First-principles data

MACE-MPA-0 (machine-learned potential) run on Pd₃Pt₄Mn (I4/mmm) finished: unit cell volume = 244.8 Å³, number of atoms in the cell = 16
r2SCAN+D3(BJ) run on AsSeCl (R3m) finished: unit cell volume (hexagonal axes, Z = 3) = 217.0 Å³, volume per atom = 24.11 Å³
DFT-PBEsol run on antifluorite potassium hexachlororhenate (Fm-3m) (remark: not the ground state) finished: cell volume = 933.9 Å³, number of formula units Z = 4, volume per atom = 25.94 Å³
DFT-PBEsol run on Mg3SnPb2As3Sb3 (Cm) finished: unit cell volume = 750.2 Å³, number of atoms in the cell = 24, volume per atom = 31.26 Å³